Q: What does DFT-PBEsol give for HfTi2C (Cmmm)?
A: The net moment is 0.00 μB/formula unit.

Task: estimate the r²SCAN+U result for beta-V2O5 (P21/m).
Answer: total moment μ_tot 0.00 μB per formula unit

Task: estimate the DFT (r2SCAN) result for NbMnN (I-4m2) (remark: another spin order may be lower).
Answer: magnetic moment 3.00 μB per formula unit

Task: estimate the DFT (r2SCAN) result for Ca3MgCdO5 (P1).
Answer: magnetic moment per formula unit 0.00 μB